Computed values

At the DFT-PBE level, B2 NiMn (space group Pm-3m) shows a magnetic moment per formula unit of 4.31 μB.

At the MS2 level, RhCu2 (space group Fd-3m, cubic) (remark: another spin order may be lower) shows a magnetic moment per formula unit of 0.59 μB.